[r2SCAN] In4MgCaS8 (R3m), at 600 K: lattice thermal conductivity along the a axis = 1.1 W/(m·K), lattice thermal conductivity along the b axis = 1.1 W/(m·K), c-axis lattice thermal conductivity = 1.0 W/(m·K)
[r2SCAN] T2-phase Ta5GeB2 (110), 2 Ta termination above Ta2Ge2 and, on the other side, B termination above Ta4B2: surface energy γ̄ (mean of top and bottom surfaces) = 3.09 J/m^2, mean surface stress (f_xx + f_yy)/2 (tension positive) = 2.5 N/m
[HSE06] HoRh3C (Pm-3m): Seebeck coefficient α at 300 K without doping = -4 uV/K, Seebeck coefficient α at 600 K without doping = 4 uV/K, Seebeck coefficient α at 900 K without doping = 37 uV/K
[HSE06] Sn6Bi7PrO24 (P1) (remark: 4f levels left out): calculated E_gap = 2.80 eV
[r2SCAN+rVV10] rocksalt lanthanum monophosphide (110) (Fm-3m), half a plane of LaP termination above LaP: mean in-plane tensile surface stress = 0.5 N/m
[r2SCAN] Al2Cu3Pd (C2/m): imaginary dielectric function ε_2 (interband only) at 0.5 eV = 90, imaginary dielectric function ε_2 (interband only) at 0.75 eV = 48, imaginary dielectric function ε_2 (interband only) at 1 eV = 25, imaginary dielectric function ε_2 (interband only) at 1.25 eV = 12, imaginary dielectric function ε_2 (interband only) at 1.5 eV = 9.3, imaginary dielectric function ε_2 (interband only) at 2 eV = 8.3
[r2SCAN+rVV10] mullite-type Bi2Al4O9(010) on top of orthorhombic Sb2S3(100): work of separation W_sep = 0.183 J/m^2, shortest nearest-neighbour distance across the interface = 2.35 angstrom, interface dipole potential step ΔV = -0.822 eV
[PBEsol] Hg2Cs2S3 (C2/m): hole effective mass (harmonic mean over directions) = 0.468 m_0